DFT results

r²SCAN+rVV10 predicts that ThGeSe (I4/mmm) has a magnetic moment of 0.00 μB/formula unit. DFT-r2SCAN predicts that YNi$_{5}$Al (Pnma) has a net moment of 0.00 μB/formula unit. DFT-PBE predicts that Ca$_{2}$PN$_{3}$ (Cmc2$_{1}$) has a magnetic moment of 0.00 μB/formula unit. r²SCAN+rVV10 predicts that CeSb$_{2}$ (Cmce) has a M$_{tot}$ of 0.86 μB per formula unit. DFT-r2SCAN predicts that Sr$_{14}$Sn$_{3}$As$_{12}$ (R3) has a net moment per formula unit of 0.00 μB. DFT-r2SCAN predicts that Co$_{3}$Cu$_{5}$ (P4mm) (remark: another spin order may be lower) has a total magnetic moment of 5.49 μB/formula unit. DFT-r2SCAN predicts that CaZnSi (P63/mmc) has a total magnetic moment of 0.00 μB/formula unit. RPBE predicts that CoNiCuGa (F-43m) (remark: other calculations of this phase find no net moment) has a total magnetic moment of 1.44 μB per formula unit. DFT-r2SCAN predicts that Y$_{4}$CoSn$_{8}$ (Pmm2) has a total magnetic moment per formula unit of 0.00 μB. DFT-HSE06 gives PrVO$_{3}$ (Pm-3m) (remark: another spin order may be lower) a net magnetic moment per f.u. of 4.0 μB. DFT-HSE06 predicts that ScMnPb (P4/nmm) (remark: another spin order may be lower) has a magnetic moment of 3.84 μB/formula unit. r²SCAN+rVV10 gives YSbSe (P4/nmm) a magnetic moment per formula unit of 0.00 μB. DFT-r2SCAN predicts that Y$_{4}$RuBi (C2/c) has a magnetic moment of 0.33 μB/formula unit. WC predicts that MgMn$_{6}$Sn$_{3}$Ge$_{3}$ (P-6m2) (remark: another spin order may be lower) has a magnetic moment per formula unit of 13.73 μB. DFT-r2SCAN gives KPt$_{4}$As (Cmcm) a total spin moment of 0.00 μB per formula unit. DFT-r2SCAN gives Mn$_{3}$Ni$_{2}$Rh (P-3m1) a total magnetic moment of 14.00 μB/formula unit. vdW-DF2 predicts that MnPt$_{2}$Al (Cmmm) (remark: not the ground state) has a total spin moment per formula unit of 4.11 μB. DFT-r2SCAN predicts that V$_{2}$Fe$_{2}$Co$_{2}$GeSi (P-4m2) has a total magnetic moment of 3.99 μB/formula unit. DFT-PBE gives YTi2Si2 (P-3m1) (remark: another spin order may be lower) a net magnetic moment of 1.78 μB/formula unit. DFT-PBE gives NiGeP$_{2}$ (P-1) a magnetic moment per formula unit of 0.00 μB. DFT-PBEsol predicts that Fe$_{5}$CoPt$_{4}$ (Pmmm) has a M$_{tot}$ of 16.86 μB per formula unit. DFT-PBE predicts that H$_{2}$Si$_{2}$O$_{3}$ (I2$_{1}$3) has a magnetic moment per formula unit of 0.00 μB. DFT-r2SCAN predicts that CoNi$_{3}$ (I4/mmm) has a total magnetic moment of 4.11 μB per formula unit. DFT-r2SCAN gives CaAl$_{2}$Si$_{2}$O$_{8}$ (P2$_{1}$) a total spin moment of 0.00 μB/formula unit. DFT-r2SCAN predicts that Ta2NbN3 (P-6) has a net magnetic moment per f.u. of 0.00 μB. DFT-r2SCAN gives TiTaVC$_{2}$ (R3m) a net moment per formula unit of 0.00 μB. DFT-r2SCAN predicts that Ca4AgO5 (I4/m) (remark: the magnetic order is undecided) has a total spin moment of 0.18 μB per formula unit. MVS gives TaV2Pd9 (P-3m1) (remark: another spin order may be lower) a magnetic moment of 3.76 μB/formula unit. DFT-r2SCAN gives Ag3SbS4 (I-42m) a M$_{tot}$ of 0.00 μB per formula unit. DFT-r2SCAN predicts that Hf$_{2}$Ta$_{4}$Rh$_{5}$Ir$_{2}$Sb$_{7}$ (C2) has a total spin moment of 0.00 μB/formula unit. HSE06+D3 predicts that Tl2SnCl4F2 (I4/mmm) has a total spin moment per formula unit of 0.00 μB. r²SCAN+rVV10 predicts that Mn$_{2}$Pb$_{15}$Se$_{3}$ (R-3m) (remark: the magnetic order is undecided) has a total magnetic moment per formula unit of 0.00 μB.